DFT results

Task: estimate the r²SCAN+rVV10 result for LiThSb$_{2}$ in P4/nmm.
Answer: enthalpy of formation -0.90 eV atom⁻¹

Task: estimate the LDA result for TiSi2C3 in P3m1.
Answer: enthalpy of formation -0.12 eV atom⁻¹

Q: What does HSEsol give for LiMg$_{2}$AlTe$_{4}$ in Pmn2$_{1}$?
A: The enthalpy of formation is -0.92 eV atom⁻¹.

Q: What does PET-OMAD-S (machine-learned potential) give for HfTi$_{2}$N$_{3}$ in I4/mmm?
A: The enthalpy of formation is -1.94 eV atom⁻¹.

Task: estimate the rev-vdW-DF2 result for SbSI in R$\bar{3}$m.
Answer: enthalpy of formation -0.29 eV atom⁻¹
In experiments on SbSI (phase not stated), the formation enthalpy is -25.4 kcal/mol (vapour pressure measurement).

Task: estimate the r²SCAN result for LiMgPd in Cmmm.
Answer: enthalpy of formation -0.47 eV atom⁻¹

Task: estimate the r²SCAN+rVV10 result for Na$_{2}$O$_{2}$ in P$\bar{6}$2m.
Answer: enthalpy of formation -1.24 eV atom⁻¹
As measured, it has a formation enthalpy of -510.9 kJ/mol (298 K).

Q: What does r²SCAN+rVV10 give for TlSnPTe in Cmc21?
A: The enthalpy of formation is -0.13 eV atom⁻¹.

Task: estimate the r²SCAN result for K$_{3}$NaMgTeO$_{6}$ in C2.
Answer: enthalpy of formation -1.84 eV atom⁻¹

Task: estimate the PET-MAD-S 1.6 (machine-learned potential) result for TaNbMo2 in Fm-3m.
Answer: enthalpy of formation -0.15 eV atom⁻¹

Task: estimate the r²SCAN+rVV10 result for Mn$_{5}$Ge$_{3}$O$_{12}$ in R3.
Answer: enthalpy of formation -2.00 eV atom⁻¹

Q: What does GGA-PBEsol give for La$_{5}$ThTl$_{2}$ in P4/mmm?
A: The enthalpy of formation is -0.24 eV atom⁻¹.